Task: estimate the DFT-HSE06 result for a neutral Co_Mn center in CoMnNi6 [C2/m, monoclinic] (32-atom cell).
Answer: DOS within ~0.4 eV of EF 0.263 states/eV per atom, spin polarization around the Fermi energy -20.48 % and maximum local spin moment 3.936 μB

Task: estimate the DFT-r2SCAN result for a neutral Sc_i center in GeSc4Se3 [I4/mmm, tetragonal] (32-atom cell).
Answer: DOS within ~0.4 eV of EF 0.458 states/eV per atom